| Formula | Space group | Case | Functional | Remark | Average bond length at the dopant site (3 nearest neighbors) [Å] |
|---|---|---|---|---|---|
| niobium vanadium molybdenum oxide NbVMoO8 | Cm | F_{O} (site 5 of 8), 6.25% F substitution | r²SCAN | doubtful: the result may have an error that comes from the set-up or the analysis | 2.256 |